{"formula": "Au1 Cs4 H3", "sg": "Pmm2", "xc": "PET-OMat-S (machine-learned potential)", "cell volume [Å³]": 309.5, "number of formula units Z": 1, "volume per atom [Å³]": 38.69}
{"formula": "Mn4 N3", "sg": "I4/mmm", "xc": "DFT (r2SCAN)", "conventional cell volume [Å³]": 141.5, "number of formula units Z": 2}
{"formula": "Gd3 I3 Si1", "sg": "I4_132", "xc": "r2SCAN+rVV10", "cell volume V (56 atoms) [Å³]": 1779}
{"formula": "B2 DyMg", "xc": "DFT (r2SCAN)", "cell volume V (Z = 1) [Å³]": 54.42, "volume per atom [Å³]": 27.21}
{"formula": "Co1 Ga3 Mn2", "sg": "P4/mmm", "xc": "DFT (r2SCAN)", "cell volume [Å³]": 77.80, "number of formula units Z": 1}
{"formula": "TiSnTaSe6", "sg": "P3m1", "xc": "vdW-DF3-opt2", "volume of the conventional unit cell (9 atoms) [Å³]": 207.6}
{"formula": "lithium bismuthate", "sg": "R-3c", "xc": "DFT-PBEsol", "volume of the conventional unit cell (hexagonal axes) [Å³]": 359.7, "number of formula units Z": 6}
{"formula": "Ca1 Cu1 Ga2 Pd1", "sg": "I-4m2", "xc": "DFT-PBEsol", "unit-cell volume [Å³]": 180.1, "number of atoms in the cell": 10}
{"formula": "Co1 Cr2 Ga1", "sg": "P2/m", "xc": "DFT (r2SCAN)", "unit-cell volume (Z = 4) [Å³]": 201.8}
{"formula": "MgSc2GeO6", "sg": "R3", "xc": "DFT (r2SCAN)", "unit-cell volume (hexagonal axes, 30 atoms) [Å³]": 317.7, "volume per atom [Å³]": 10.59}
{"formula": "Co2 Ge1 Si1", "sg": "P2_1", "xc": "MACE-MPA-0 (machine-learned potential)", "volume of the conventional unit cell [Å³]": 92.31, "number of formula units Z": 2, "volume per atom [Å³]": 11.54}
{"formula": "In5P4Sb", "sg": "Imm2", "xc": "MACE-MPA-0 (machine-learned potential)", "unit cell volume (20 atoms) [Å³]": 564.6}
{"formula": "Ge1 Si3 Sn2", "sg": "Imm2", "xc": "SCAN", "unit-cell volume (12 atoms) [Å³]": 298.2}
{"formula": "BaAg3Ge", "sg": "I4mm", "xc": "WC", "unit cell volume (10 atoms) [Å³]": 232.8}
{"formula": "Ce1 P12 Ru4", "sg": "Im-3", "xc": "r2SCAN+D4", "unit cell volume [Å³]": 519.9, "number of formula units Z": 2, "volume per atom [Å³]": 15.29}
{"formula": "Pt1 Se2 Te1 Y4", "sg": "P2/m", "xc": "r2SCAN+rVV10", "unit-cell volume (Z = 1) [Å³]": 203.8}